- Li2CdTiO4 [#121]: r2SCAN calculated density 4.16 g/cm³, ΔE vs. competing phases 54 meV per atom
- dialuminum triselenide [#4]: HSEsol theoretical electronic band gap 2.9 eV [experiment: Al2Se3 (defect wurtzite, P63mc): band gap 3.1 eV (300 K)]
- AlCrO3 [#161]: r2SCAN+U calculated density 4.61 g/cm³, ΔE vs. competing phases 17 meV per atom
- Ge, doped with 10^19.84 cm⁻³ Ga, grown at 880 °C: VASP (PBEsol with hybrid band edges) log10 of the hole concentration in cm⁻³ 19.84, common logarithm of the compensating charge per cubic centimetre 12.57, supersaturation Δμ -0.533 eV